Hf3SnO8 (Cmmm) was studied in CHGNet 0.3.0 (machine-learned potential), where its cell volume (24 atoms) equals 263.5 Å³.
Fe4As4Te3Se (P1) was studied in HSE06, where its cell volume equals 205.5 Å³ and its number of formula units Z equals 1.
Within SCAN0, Si2ClF5 (I4mm) is found to have a cell volume (16 atoms) of 319.3 Å³ and a volume per atom of 19.95 Å³.
YRhPO (P4/nmm) was studied in r2SCAN, where its cell volume equals 124.6 Å³ and its number of formula units Z equals 2.
NiSO3 (Pnma) was studied in PBE+U, where its cell volume (Z = 4) equals 215.6 Å³ and its volume per atom equals 10.78 Å³.
SnLi2MgSe4 (I-4) was studied in r2SCAN, where its cell volume equals 413.3 Å³ and its number of formula units Z equals 2.
Within rVV10, SnZrHf2Se8 (C2/m) is found to have a cell volume of 633.2 Å³ and a number of formula units Z of 2.
Within PBEsol, TiHfSr2O6 (I4/m) is found to have a cell volume (20 atoms) of 252.2 Å³ and a volume per atom of 12.61 Å³.
Within r2SCAN+rVV10, Si2S5 (P-1) is found to have a cell volume (42 atoms) of 1044 Å³.
Within r2SCAN+U, NiPO4 (Pnma) is found to have a cell volume (Z = 4) of 252.0 Å³.
Within r2SCAN, Sn4CaSrO10 (P1) is found to have a cell volume of 216.7 Å³, a number of formula units Z of 1 and a volume per atom of 13.55 Å³.
Within r2SCAN, TiS2 (I4/m) is found to have a cell volume (Z = 8) of 541.3 Å³.
Eu2STe (P4/mmm) was studied in PBEsol, where its cell volume equals 112.9 Å³ and its number of formula units Z equals 1.
Within r2SCAN+rVV10, LuLiS2 (I4_1/amd) is found to have a cell volume of 306.2 Å³ and a number of formula units Z of 4.
Within r2SCAN, In2Pd (Fm-3m) is found to have a cell volume of 261.4 Å³ and a number of atoms in the cell of 12.
Within r2SCAN, KHSeO3 (P-1) is found to have a cell volume (Z = 2) of 170.9 Å³.
Within rVV10, NbMoS2Se2 (C2/m) is found to have a cell volume (Z = 4) of 498.3 Å³.
GaAgMg2Te4 (I-42m) was studied in PET-OMAD-S (machine-learned potential), where its cell volume equals 506.5 Å³ and its number of atoms in the cell equals 16.
PbNa2Ge2Te4 (C2/m) was studied in PBEsol, where its cell volume equals 519.5 Å³ and its number of atoms in the cell equals 18.
CuSrGe3 (I4mm) was studied in PBEsol, where its cell volume (Z = 2) equals 195.2 Å³.
Within PBEsol, ordered In0.75Ga0.25As (Amm2) is found to have a cell volume of 428.6 Å³, a number of atoms in the cell of 16 and a volume per atom of 26.79 Å³.
Within r2SCAN+rVV10, sulvanite Cu3NbS4 (P-43m) is found to have a cell volume of 161.0 Å³ and a number of formula units Z of 1.
Within r2SCAN+rVV10, Zr3Cr4Se12 (P3) is found to have a cell volume of 857.7 Å³ and a number of atoms in the cell of 38.
CuGe2Bi3 (Imm2) was studied in r2SCAN, where its cell volume equals 370.4 Å³ and its number of formula units Z equals 2.